According to DFT (r2SCAN), Mg2ZrRh2 (space group Cmmm, No. 65) has a reflectivity (450 nm) of 44 %, a reflectivity (550 nm) of 51 %, a reflectivity (633 nm) of 57 % and a reflectivity (650 nm) of 58 %.
According to DFT (r2SCAN), Ni4PdPt3 (space group P4/mmm, No. 123) has a reflectivity (450 nm) of 59 %, a reflectivity (550 nm) of 64 %, a reflectivity (633 nm) of 70 % and a reflectivity (650 nm) of 70 %.
According to r2SCAN+rVV10, K2In3Cl8 (space group C2/m) has a reflectivity (450 nm) of 12 %, a reflectivity (550 nm) of 12 %, a reflectivity (633 nm) of 10 % and a reflectivity (650 nm) of 10 %.
At the r2SCAN+rVV10 level, La4BiSb2Te (space group P2/m, No. 10) shows a reflectivity (450 nm) of 35 %, a reflectivity (550 nm) of 37 %, a reflectivity (633 nm) of 36 % and a reflectivity (650 nm) of 35 %.
According to DFT (r2SCAN), Hf6GeBi2 (space group P-62m, No. 189) has a reflectivity (450 nm) of 46 %, a reflectivity (550 nm) of 61 %, a reflectivity (633 nm) of 57 % and a reflectivity (650 nm) of 56 %.
According to r2SCAN+rVV10, Sn3SbAs2 (space group Fmm2, No. 42) has a reflectivity (450 nm) of 70 %, a reflectivity (550 nm) of 68 %, a reflectivity (633 nm) of 63 % and a reflectivity (650 nm) of 62 %.
According to DFT (r2SCAN), Ni2CuGa2 (space group P4/mbm, No. 127) has a reflectivity (450 nm) of 54 %, a reflectivity (550 nm) of 55 %, a reflectivity (633 nm) of 50 % and a reflectivity (650 nm) of 49 %.
According to DFT (r2SCAN), V2CSb (space group P63/mmc) has a reflectivity (450 nm) of 47 %, a reflectivity (550 nm) of 53 %, a reflectivity (633 nm) of 57 % and a reflectivity (650 nm) of 57 %.
According to DFT (r2SCAN), Sr2Rh5Bi4 (space group Fmmm) has a reflectivity (450 nm) of 46 %, a reflectivity (550 nm) of 48 %, a reflectivity (633 nm) of 49 % and a reflectivity (650 nm) of 49 %.
According to DFT (r2SCAN), CaMg2Si2 (space group I4/mmm, No. 139) has a reflectivity (450 nm) of 48 %, a reflectivity (550 nm) of 53 %, a reflectivity (633 nm) of 49 % and a reflectivity (650 nm) of 48 %.
At the DFT (r2SCAN) level, SrNiAs2 (space group Cmcm, No. 63) shows a reflectivity (450 nm) of 38 %, a reflectivity (550 nm) of 44 %, a reflectivity (633 nm) of 50 % and a reflectivity (650 nm) of 51 %.
At the DFT (r2SCAN) level, La3IrGa3Sn2 (space group P-62m, No. 189) shows a reflectivity (450 nm) of 52 %, a reflectivity (550 nm) of 50 %, a reflectivity (633 nm) of 51 % and a reflectivity (650 nm) of 51 %.